Calculated properties

At the r2SCAN+rVV10 level, Cs2Te (space group Pnma) shows a conventional cell volume (12 atoms) of 583.1 Å³. At the r²SCAN level, SrCa2Ag (space group Cmcm) shows a cell volume V (16 atoms) of 591.7 Å³ and a volume per atom of 36.98 Å³. At the HSE06 level, Ru<sub>4</sub>CuGa<sub>5</sub> (space group P4/mmm) shows a cell volume of 134.7 Å³ and a number of formula units Z of 1. According to vdW-DF-cx, CsRbNbCl<sub>4</sub>Br<sub>2</sub> (space group I-4m2) has a cell volume V (Z = 2) of 519.2 Å³ and a volume per atom of 28.84 Å³. At the r²SCAN level, MgCo<sub>5</sub>Ga<sub>4</sub> (space group P4/mmm) shows a volume of the unit cell (Z = 1) of 121.3 Å³. According to PBEsol, In<sub>5</sub>Ga<sub>2</sub>AsSb<sub>6</sub> (space group R3m) has a unit-cell volume (hexagonal axes, 42 atoms) of 1342 Å³ and a volume per atom of 31.95 Å³. According to MS0, Y2C (space group R-3m) has a volume of the conventional unit cell (hexagonal axes) of 208.8 Å³ and a number of formula units Z of 3. At the r²SCAN level, Cd<sub>16</sub>PdTe<sub>16</sub> (space group R3m) shows a unit-cell volume (hexagonal axes, 99 atoms) of 3408 Å³.